Computed values

Within DFT-r2SCAN, Ba₄AsBiO [I4mm] is found to have a unit cell volume (14 atoms) of 500.5 Å³.